Nb(110) on TiAl-ended Ti3AlC(001) (antiperovskite structure) | r2SCAN+rVV10 | work of separation: 3.31 J/m² | work of adhesion (at most twice the metal's surface energy): 3.31 J/m² | contact angle: 70 degrees | spacing: 2.29 Å
InGaO3(0001) on an YPO4(110) substrate, fit 2 | r2SCAN+rVV10 | work of separation: 1.22 J/m² | shortest distance across: 1.90 Å | interface dipole: -0.135 eV
Pnnm FeP2(010) on Pnma Cd2GeAs4(100) | r2SCAN+rVV10 | work of separation: 1.16 J/m² | shortest distance across: 2.36 Å | interface dipole: 0.40 eV
TiN(100) on a CaSe(100) substrate | r2SCAN+rVV10 (remark: this method failed a lab check: work of separation) | work of separation: 0.52 J/m²
GdSb(100) on a BeO(10-10) substrate | r2SCAN+rVV10 (remark: this method failed a lab check: work of separation) | work of separation: 1.22 J/m²
TaSb2(20-1) on a ZnAs(001) substrate | r2SCAN+rVV10 (remark: this method failed a lab check: work of separation) | work of separation: 0.91 J/m²
P42/mnm TaO2(100) on P-6m2 NbN(10-10) | r2SCAN+rVV10 | work of separation: 2.43 J/m² | shortest distance across: 2.04 Å | contact potential: -1.41 eV
MgF2(101) on a Mg2PN3(100) substrate | r2SCAN+rVV10 | work of separation: 1.80 J/m² | shortest distance across: 1.93 Å | interface dipole: 1.51 eV
Ti2AlN(0001) on a NdAlO3(10-11) substrate | r2SCAN+rVV10 (remark: this method failed a lab check: work of separation) | work of separation: 1.94 J/m²
CuAu(101) in contact with Ta-terminated Ta2N(10−11) | r2SCAN+rVV10 | work of separation: 3.76 J/m² | work of adhesion (at most twice the metal's surface energy): 2.81 J/m² | contact angle: 0 degrees | spacing: 1.64 Å
Sb2Te2Se(0001) on a Sr2SnS4(100) substrate | r2SCAN+rVV10 | work of separation: 0.278 J/m² | shortest distance across: 3.25 Å | interface dipole: 0.257 eV
C2/c Ta2O5(111) on C2/c GdNbO4(010) | r2SCAN+rVV10 | work of separation: 1.17 J/m² | shortest distance across: 2.04 Å | interface dipole: 0.83 eV
Mg(0001) on a CaS(100) substrate | r2SCAN+rVV10 (remark: this method failed a lab check: work of separation) | work of separation: 0.445 J/m²
ZnSiO3(110) on a V2O5(001) substrate | r2SCAN+rVV10 | work of separation: 0.29 J/m² | shortest distance across: 2.10 Å | interface dipole: 0.39 eV
CuSe2(101) on a ScPd3(100) substrate | r2SCAN+rVV10 | work of separation: 2.53 J/m² | shortest distance across: 2.42 Å | contact potential: 1.13 eV
SrSn2As2(0001) on a hexagonal BN(0001) substrate | r2SCAN+rVV10 (remark: this method failed a lab check: work of separation) | work of separation: 0.258 J/m²